Calculated properties

Au2 Cu8 Si1 (C2/m) by DFT-r2SCAN => volume of the unit cell (Z = 2) 279.6 Å³
Mg1 P2 Pd4 (Cmmm) by r2SCAN+rVV10 => volume of the unit cell 214.2 Å³, number of atoms in the cell 14, volume per atom 15.30 Å³
Ba2SrWO6 (C2/m) by PET-OMAD-S+D3(BJ) (machine-learned potential) => volume of the unit cell (20 atoms) 305.2 Å³
Bi1 In1 Ir1 O6 (P-31c) by DFT-r2SCAN => volume of the unit cell 241.0 Å³, number of atoms in the cell 18, volume per atom 13.39 Å³
Al2 H2 S1 Se1 (P1) by MACE-MPA-0+D3(BJ) (machine-learned potential) => volume of the unit cell 242.7 Å³, number of atoms in the cell 12
CsRb2NbSe3Te (Cm) by MACE-MPA-0 (machine-learned potential) => volume of the unit cell (16 atoms) 654.2 Å³
Mg2Sb3As (C2) by PET-OMat-S+D3(BJ) (machine-learned potential) (remark: doubtful: it relaxed to a cell whose proportions differ from the given one's by over 8%) => volume of the unit cell 328.0 Å³, number of formula units Z 2, volume per atom 27.33 Å³
Ag2 Nb1 O6 Ta1 (C2/c) by DFT-PBE => volume of the unit cell (40 atoms) 585.5 Å³
Ta2TiC2 (R-3m) by PET-OMat-S (machine-learned potential) => volume of the unit cell (hexagonal axes, 15 atoms) 187.7 Å³
TiCo3Al2 (P4/mmm) by DFT-PBEsol => volume of the unit cell 70.56 Å³, number of formula units Z 1
Mg2 Sr1 Y1 (P4/mmm) by DFT-r2SCAN => volume of the unit cell (Z = 1) 127.8 Å³, volume per atom 31.95 Å³
anti-Ruddlesden–Popper Ca4Bi2O by DFT-PBEsol => volume of the unit cell 361.2 Å³, number of atoms in the cell 14
alpha-InCl (P213) by optB88-vdW => volume of the unit cell (Z = 32) 1897 Å³
Ge1 N8 Si2 Sn3 (Pm) by DFT (LDA) => volume of the unit cell (14 atoms) 183.9 Å³
C15 HfV2 by r2SCAN+D4 => volume of the unit cell (24 atoms) 399.8 Å³
Ta3N5 (Cmcm) by DFT-r2SCAN => volume of the unit cell 411.1 Å³, number of atoms in the cell 32
Fe4 Ni15 Ti1 (P4/mmm) by DFT-r2SCAN => volume of the unit cell 219.4 Å³, number of formula units Z 1
As6 Cd1 O24 Ti4 (R-3) by DFT-r2SCAN => volume of the unit cell (hexagonal axes) 1449 Å³, number of atoms in the cell 105, volume per atom 13.80 Å³
Ba1 Fe1 La1 O6 Ru1 (I-4) by DFT-r2SCAN => volume of the unit cell 251.5 Å³, number of formula units Z 2, volume per atom 12.57 Å³
Ag1 Al5 (C2/m) by HSE12s => volume of the unit cell 199.5 Å³, number of formula units Z 2
Bi1 Hf15 O56 Y16 (R-3m) by DFT-r2SCAN => volume of the unit cell (hexagonal axes, 264 atoms) 3453 Å³
Al1 N3 Sc1 Y1 (P3m1) by PET-OMat-S (machine-learned potential) => volume of the unit cell 69.20 Å³, number of atoms in the cell 6
K2 O6 Ta1 Zr1 (Fm-3m) by N12 => volume of the unit cell (40 atoms) 535.9 Å³
ZrTi2Ru3 (P4/mmm) by PET-MAD-S 1.6 (machine-learned potential) => volume of the unit cell (Z = 1) 93.33 Å³